DFT results

At the r²SCAN level, Na2Pa2O5Cl2 (I4/mmm) shows an energy separation ΔE to the next valence band of 0.00 eV. At the HSE06 level, PbHg4Se2Te3 (R3m) shows a computed VBM–CBM gap of 0.00 eV.